formula, space group, theory, magnitude of the Np spin magnetic moment with spin-orbit coupling [μ_B], magnitude of the Pu spin magnetic moment with spin-orbit coupling [μ_B], total spin magnetic moment with spin-orbit coupling [μB per formula unit]
triclinic K2NpPuBr8, P-1, r2SCAN+rVV10, 3.60, 4.63, 8.74